Computed values

Q: What does DFT-PBEsol give for cubic ordered Mg0.25Zn0.75O (#221)?
A: The volume of the conventional unit cell is 76.99 Å³ and the number of atoms in the cell is 8.

Task: estimate the DFT-PBE result for orthorhombic ZrVCo2Si2 (#31).
Answer: unit cell volume (12 atoms) 161.5 Å³

Task: estimate the DFT-PBEsol result for tetragonal TiIr2 (#141).
Answer: unit cell volume (24 atoms) 343.4 Å³ and volume per atom 14.31 Å³

Task: estimate the MACE-MPA-0 (machine-learned potential) result for cubic Mg3Sb2 (#224).
Answer: unit cell volume (10 atoms) 299.5 Å³

Task: estimate the WC result for tetragonal Ba2CuO4 (#139).
Answer: unit-cell volume 206.0 Å³ and number of atoms in the cell 14

Q: What does DFT (r2SCAN) give for tetragonal NbV3Pt6Zn2 (#107)?
A: The volume of the conventional unit cell is 346.4 Å³ and the number of formula units Z is 2.

Q: What does HSEsol give for cubic Ba2Sb (#225)?
A: The conventional cell volume is 538.2 Å³ and the number of formula units Z is 4.

Task: estimate the DFT-PBEsol result for tetragonal GeSb2Se4 (#119).
Answer: cell volume V (14 atoms) 355.6 Å³

Task: estimate the r²SCAN+rVV10 result for monoclinic CsAlTe2 (#15).
Answer: conventional cell volume (16 atoms) 639.7 Å³

Task: estimate the PBE+U result for orthorhombic Gd2FeB4 (#72).
Answer: cell volume V (28 atoms) 435.1 Å³

Q: What does PET-MAD-S 1.6 (machine-learned potential) give for L12 Au3Ag (#221)?
A: The cell volume (Z = 1) is 70.75 Å³ and the volume per atom is 17.69 Å³.

Q: What does DFT (r2SCAN) give for tetragonal CsLiZnSe2 (#119)?
A: The unit cell volume is 260.7 Å³, the number of atoms in the cell is 10 and the volume per atom is 26.07 Å³.